* Y5S4 (R-3m): r²SCAN 4d-projected local density of states at the Fermi level per eV per yttrium atom 0.79, 3p-projected local density of states at the Fermi level per eV per sulfur atom 0.078